{"formula": "C12H10FN3O", "sg": "P2_1, no. 4", "xc": "r2SCAN+rVV10", "volume [Å³ per atom]": 9.5}
{"formula": "Fe3Pd4Cu", "sg": "I4/mmm, no. 139", "xc": "r²SCAN", "permittivity at 633 nm (ε1)": -6.2, "permittivity at 633 nm (ε2)": 24}
{"formula": "Be2PtBr8", "sg": "C2/m, no. 12", "xc": "r2SCAN+rVV10", "field gradient Vzz (Be) [×10²¹ V/m²]": -0.32, "field gradient's asymmetry (Be)": 0.21, "quadrupole coupling size (Be) [MHz]": 0.408, "highest NQR line (Be) [MHz]": 0.206}
{"formula": "sarcopside-type Co3(PO4)2", "sg": "P21/c", "case": "at 300 K", "xc": "r2SCAN+U", "cubic forces at classical thermal displacements percent of harmonic": 14, "four phonon percent of heat carrying phonons scattering": 7, "tunnelling percent of conductivity": 9}